First-principles data

1. NaCmGe₃₈Se₈S₃₂ (space group P-1): r²SCAN conventional cell volume (80 atoms) 1748 Å³
2. TaAu₂ (space group Cmmm): r²SCAN conventional cell volume 102.7 Å³, number of formula units Z 2, volume per atom 17.12 Å³
3. Sn₃Se₄Te₂ (space group P-3m1): r²SCAN+D3(BJ) (remark: doubtful: two programs disagree under rVV10) conventional cell volume 254.4 Å³, number of atoms in the cell 9, volume per atom 28.27 Å³
4. In₆GaBi₂ (space group Amm2): r²SCAN+rVV10 conventional cell volume (Z = 2) 494.3 Å³
5. Mn₂Cu₃Ge (space group P6₃/mmc): r²SCAN conventional cell volume (12 atoms) 160.9 Å³
6. PbZn₄Se₅ (space group Imm2): LDA conventional cell volume 482.8 Å³, number of formula units Z 2
7. PbGa₂O₅ (space group Cmcm): HSE conventional cell volume (32 atoms) 397.1 Å³
8. BaSrTiNbO6 (space group F-43m): MACE-MPA-0 (machine-learned potential) conventional cell volume (Z = 4) 535.1 Å³
9. V₃Te₄Se₂ (space group P3m1): r²SCAN+rVV10 conventional cell volume 223.4 Å³, number of atoms in the cell 9, volume per atom 24.82 Å³
10. Ba6SnO8 (space group Fm-3m): LDA conventional cell volume (60 atoms) 1204 Å³
11. ScH₂Cl (space group P6/mmm): PET-OMAD-S (machine-learned potential) conventional cell volume 52.23 Å³, number of formula units Z 1
12. TiIn (space group Pm-3m): vdW-DF-cx conventional cell volume (Z = 1) 37.89 Å³